Crystal & Symmetry & Case & Method & Remark & Result \\
\hline
Heusler Ru2ZrSn & - & - & r2SCAN meta-GGA & - & phonon entropy Sph(50 K) 6.8 J/(mol K); phonon entropy Sph(100 K) 34.4 J/(mol K); phonon entropy Sph(200 K) 86.4 J/(mol K); phonon entropy Sph(298 K) 122.8 J/(mol K); phonon entropy Sph(600 K) 190.0 J/(mol K); phonon entropy Sph(1000 K) 240.8 J/(mol K) \\
Co3Sn2 with 1/12 of the Co sublattice occupied by Au & - & - & r2SCAN meta-GGA & - & relative formation volume -11.0 %; enthalpy of formation 0.0343 eV/atom; decomposition energy (compound minus competing phases) 0.067 eV/atom \\
tetragonal YRh2Sn & I4/mmm & [110], [001] shear strain component = +4.5% & PBEsol+DMFT & - & γ 3.776 mJ/(mol K²) \\
rhombohedral Sr12RhBi6 & R-3 & - & r2SCAN+rVV10 & - & formation energy relative to the convex hull 107 meV per atom; cohesive energy (E_coh) 3.18 eV atom⁻¹; DOS at EF 0.23 per eV per atom; band-structure Sommerfeld coefficient γ_band 10.1 mJ/(mol K²); mass density 4.94 g/cc; formation enthalpy with spin-orbit coupling -0.830 eV atom⁻¹ \\
cubic Sr3Co4Sn4 & I-43m & - & r2SCAN meta-GGA & - & formation energy relative to the convex hull 210 meV per atom; cohesive energy (E_coh) 3.64 eV atom⁻¹; DOS at EF 0.47 per eV per atom; band-structure Sommerfeld coefficient γ_band 12.1 mJ/(mol K²); mass density 6.35 g/cc; formation enthalpy with spin-orbit coupling -0.245 eV atom⁻¹ \\
cubic GdFe4P12 & Im-3 & - & r2SCAN meta-GGA & - & formation energy relative to the convex hull 16 meV per atom; cohesive energy (E_coh) 4.27 eV atom⁻¹; DOS at EF 0.29 per eV per atom; band-structure Sommerfeld coefficient γ_band 11.6 mJ/(mol K²); mass density 5.34 g/cc \\
rhombohedral FeCu2Al4 & R-3m & - & PBEsol+DMFT & - & γ 7.021 mJ/(mol K²) \\
orthorhombic BaMgBi3 & Pbcm & - & r2SCAN+rVV10 & - & formation energy relative to the convex hull 119 meV per atom; cohesive energy (E_coh) 2.87 eV atom⁻¹; DOS at EF 0.34 per eV per atom; band-structure Sommerfeld coefficient γ_band 3.95 mJ/(mol K²); mass density 7.86 g/cc; formation enthalpy with spin-orbit coupling -0.536 eV atom⁻¹ \\
monoclinic Ni2Ga & C2/m & - & r2SCAN meta-GGA & - & formation energy relative to the convex hull 7 meV per atom; cohesive energy (E_coh) 4.37 eV atom⁻¹; DOS at EF 0.45 per eV per atom; band-structure Sommerfeld coefficient γ_band 3.15 mJ/(mol K²); mass density 9.12 g/cc \\
PdSn3 with 12/24 of the Sn sublattice occupied by Al & - & - & r2SCAN meta-GGA & it fails the test of stability & relative formation volume 1.00 %; enthalpy of formation -0.3481 eV/atom; decomposition energy (compound minus competing phases) 0.1581 eV/atom \\
Ca3Pt2Sb3 & Cmcm & - & r2SCAN meta-GGA & - & formation energy relative to the convex hull 25 meV per atom; cohesive energy (E_coh) 4.22 eV atom⁻¹; DOS at EF 0.26 per eV per atom; band-structure Sommerfeld coefficient γ_band 4.80 mJ/(mol K²); mass density 7.48 g/cc; formation enthalpy with spin-orbit coupling -1.045 eV atom⁻¹ \\
Zr8FeCoZn2 & I4/mmm & - & PBEsol+DMFT & - & γ 36.80 mJ/(mol K²) \\